CaRe2O6 (space group P21/c); r2SCAN; volume: 11.8 Å³ per atom